Calculated properties

Formula  Symmetry  Theory  μn at 900 K from AMSET [cm² V⁻¹ s⁻¹]  Maximum n-type power factor at 900 K (AMSET) [μW/(cm K²)]  Seebeck coefficient calculated with AMSET at 900 K and an electron concentration of 10¹⁹ cm⁻³ [μV K⁻¹]  Peak dimensionless figure of merit for electron carriers at 900 K with an assumed phonon thermal conductivity κph  Second-best-axis μn at 900 K computed with AMSET [cm² V⁻¹ s⁻¹]  1/τ_POP (electrons, pure crystal, 900 K) [per ps]
trigonal ordered Mg0.5Zn0.5O  P3m1, No. 156  AMSET without the carriers' screening of phonons (r²SCAN's bands fitted to HSE06's, with spin-orbit coupling)  17  2.8  -274  0.20  18  274.1